Computed values

| formula | symmetry | functional | remark | net moment [μB/formula unit] |
|---|---|---|---|---|
| monoclinic WVO5 | C2/m, #12 | r2SCAN+U+rVV10 | the magnetic order is undecided | 1.00 |
| orthorhombic Ni2CoMnB2 | Fmm2, #42 | GGA-PBEsol | another spin order may be lower | 2.37 |
| Sr4V3O10 | I4/mmm | GGA-PBE | other calculations of this phase find no net moment | 0.65 |
| L21 AlMnCu2 | - | vdW-DF3-opt2 | - | 3.45 |
| Fe3N | P-6m2 | GGA-PBEsol | another spin order may be lower | 2.69 |
| monoclinic InSe2 | C2/m, #12 | r2SCAN+rVV10 | - | 0.00 |
| hexagonal Rh3ZrB2 | P6/mmm, #191 | GGA-PBE | - | 0.00 |
| cubic MgSr | Pm-3m, #221 | GGA-PBE | - | 0.00 |
| orthorhombic Pt3FeB4 | Pmm2, #25 | GGA-PBEsol | another spin order may be lower | 0.81 |
| tetragonal Mg2Li4GeSe2 | I-4m2, #119 | r2SCANh | - | 0.00 |
| Ba3V2S7 | P63 | r2SCAN+rVV10 | - | 2.00 |
| tetragonal BiInNi2Th2 | I-42d, #122 | r²SCAN | - | 0.00 |
| orthorhombic Pd9Fe3Li8 | Pmmm, #47 | r²SCAN | - | 11.69 |
| tetragonal FePbRa2O6 | I4mm, #107 | r²SCAN | - | 0.00 |
| tetragonal CoCu2SiTe4 | I-42m, #121 | HSE | not the ground state | 3.00 |
| orthorhombic Al2FeMnYC | Pmmm, #47 | PBEsol+SOC | another spin order may be lower | 0.76 |
| tetragonal AlPbMn2 | P4/mmm, #123 | HSE | doubtful: the cells may differ in a second way, such as a distortion that only some of them made, so their differences needn't come from the stated change; another spin order may be lower | 7.78 |
| cubic V6GeP | Pm-3, #200 | r²SCAN | - | 0.00 |
| orthorhombic Ni5CaSi3 | Pnma, #62 | GGA-PBEsol | - | 0.00 |
| monoclinic Sn2KCsAs2 | Pm, #6 | r²SCAN | - | 0.00 |
| orthorhombic GaAlNi8Fe6 | Cmmm, #65 | r²SCAN | another spin order may be lower | 22.20 |
| K3CrO4 | I-42m | WC | other calculations of this phase find no net moment | 1.00 |
| orthorhombic Tl2IBr | Amm2, #38 | r2SCAN+rVV10 | - | 0.00 |
| hexagonal ReW2TaS8 | P-6m2, #187 | GGA-PBEsol | - | 0.46 |